Simulation summary

Q: What does PBE0 give for O3Rb2Te (C2/m, monoclinic)?
A: The unit cell volume (24 atoms) is 577.0 Å³ and the volume per atom is 24.04 Å³.

Task: estimate the PBE result for cotunnite (Cl2Pb) (Pnma, orthorhombic).
Answer: unit cell volume (Z = 4) 337.0 Å³ and volume per atom 28.08 Å³

Q: What does PBEsol give for CdMg2O5Zn2 (Imm2, orthorhombic)?
A: The unit cell volume is 251.2 Å³, the number of atoms in the cell is 20 and the volume per atom is 12.56 Å³.

Task: estimate the r²SCAN+D3 result for Y2Al2C3 (R-3m).
Answer: unit cell volume (hexagonal axes, 21 atoms) 289.6 Å³ and volume per atom 13.79 Å³

Q: What does r2SCAN give for EuGaIrSn (Amm2, orthorhombic)?
A: The unit cell volume is 348.3 Å³, the number of formula units Z is 4 and the volume per atom is 21.77 Å³.

Q: What does GAM give for CsKS (P42/mmc)?
A: The unit cell volume (Z = 2) is 253.8 Å³.

Q: What does vdW-DF3-opt2 give for YAu2Si2 (I4/mmm)?
A: The unit cell volume is 183.8 Å³, the number of formula units Z is 2 and the volume per atom is 18.38 Å³.

Task: estimate the PET-MAD-S 1.6+D3(BJ) (machine-learned potential) result for AlGa3N4 (P-43m, cubic).
Answer: unit cell volume 88.27 Å³ and number of atoms in the cell 8

Q: What does r2SCAN give for Mo3Nb4Ru2 (P-3m1, trigonal)?
A: The unit cell volume is 145.7 Å³ and the number of formula units Z is 1.

Q: What does PET-OMAD-S (machine-learned potential) give for CdCsCuSe2 (Cmme, orthorhombic)?
A: The unit cell volume is 568.2 Å³ and the number of atoms in the cell is 20.

Task: estimate the LDA result for FeHf2N (P63/mmc, hexagonal).
Answer: unit cell volume 107.3 Å³ and number of atoms in the cell 8

Task: estimate the MACE-MPA-0 (machine-learned potential) result for ZrMn2As2 (I4/mmm) (remark: doubtful: it relaxed to a cell whose proportions differ from the given one's by over 8%).
Answer: unit cell volume 158.0 Å³ and number of atoms in the cell 10